Task: estimate the MACE-MPA-0 (machine-learned potential) result for MgZn3O4 (Cm).
Answer: cell volume 394.9 Å³ and number of formula units Z 4

Task: estimate the r²SCAN+D4 result for LuHS (P4/nmm).
Answer: conventional cell volume (Z = 2) 85.02 Å³

Task: estimate the HSE06 result for the sodium lithium indium iodide Na<sub>2</sub>LiInI<sub>4</sub> (I4/mmm).
Answer: volume of the conventional unit cell 566.5 Å³ and number of atoms in the cell 16

Task: estimate the r²SCAN+rVV10 result for the sodium barium hydride NaBaH (P4/nmm).
Answer: cell volume 204.5 Å³ and number of formula units Z 2

Q: What does r²SCAN give for Zr<sub>5</sub>TaSiC<sub>3</sub> (P3m1)?
A: The unit cell volume is 165.7 Å³ and the number of atoms in the cell is 10.

Task: estimate the PET-OMAD-S (machine-learned potential) result for the calcium zinc indium nitride CaZn<sub>3</sub>In<sub>4</sub>N<sub>4</sub> (I4mm) (remark: doubtful: it relaxed to a cell whose proportions differ from the given one's by over 8%).
Answer: volume of the conventional unit cell 374.0 Å³ and number of formula units Z 2

Q: What does r²SCAN+rVV10 give for NaSc36As32Te8 (C2/m, No. 12)?
A: The conventional cell volume is 3376 Å³, the number of atoms in the cell is 154 and the volume per atom is 21.92 Å³.

Task: estimate the r²SCAN result for Ta4NiIr (I422).
Answer: cell volume (12 atoms) 196.9 Å³

Q: What does HSE06 give for intermetallic Y<sub>2</sub>Ag<sub>2</sub>Mg<sub>3</sub> (C2/m)?
A: The unit cell volume is 329.6 Å³, the number of formula units Z is 2 and the volume per atom is 23.54 Å³.

Task: estimate the PBEsol result for SiCO<sub>4</sub> (C2).
Answer: cell volume 323.4 Å³ and number of formula units Z 4

Q: What does MACE-MPA-0 (machine-learned potential) give for RuRh2NiAl4 (Amm2)?
A: The cell volume V is 211.4 Å³ and the number of formula units Z is 2.

Task: estimate the r²SCAN result for SrRh<sub>2</sub>GeAs (I4mm).
Answer: conventional cell volume 191.7 Å³, number of formula units Z 2 and volume per atom 19.17 Å³

Q: What does mBEEF give for SrGeNb<sub>2</sub>O<sub>8</sub> (C2/m)?
A: The unit cell volume is 368.8 Å³ and the number of atoms in the cell is 24.

Q: What does MACE-MPA-0 (machine-learned potential) give for Al<sub>2</sub>AsSb (P-4m2)?
A: The volume of the unit cell is 105.4 Å³ and the number of formula units Z is 1.

Task: estimate the PBEsol result for cadmium oxide (P6<sub>3</sub>/m).
Answer: unit-cell volume 233.3 Å³, number of formula units Z 6 and volume per atom 19.44 Å³

Q: What does LDA give for NiGaAs (F-43m)?
A: The cell volume V (12 atoms) is 177.4 Å³.

Task: estimate the r²SCAN result for TaSiC<sub>2</sub> (P3m1).
Answer: unit cell volume 143.5 Å³ and number of formula units Z 3

Task: estimate the SCAN result for intermetallic SrAu<sub>2</sub>Sn (R-3m).
Answer: volume of the conventional unit cell (hexagonal axes) 302.5 Å³ and number of formula units Z 3

Q: What does MACE-MPA-0 (machine-learned potential) give for the mercury antimonide HgSb<sub>2</sub> (P-3m1)?
A: The unit cell volume (Z = 1) is 93.54 Å³ and the volume per atom is 31.18 Å³.

Q: What does optPBE-vdW give for strontium hexafluoroplumbate (R-3)?
A: The cell volume V (hexagonal axes, 24 atoms) is 340.5 Å³.

Q: What does PET-MAD-S 1.6 (machine-learned potential) give for TiVAs (P4/nmm)?
A: The unit-cell volume (6 atoms) is 88.82 Å³.

Task: estimate the SevenNet-l3i5 (machine-learned potential) result for intermetallic Ti<sub>2</sub>TaCo<sub>3</sub> (P4/mmm).
Answer: cell volume 80.80 Å³ and number of atoms in the cell 6

Task: estimate the HSE06 result for intermetallic WPtNi<sub>2</sub>Al<sub>4</sub> (R3m).
Answer: cell volume V (hexagonal axes, Z = 3) 318.9 Å³

Task: estimate the HSE06 result for Mn2Ga2AlIn (Amm2) (remark: doubtful).
Answer: cell volume V (12 atoms) 235.1 Å³ and volume per atom 19.59 Å³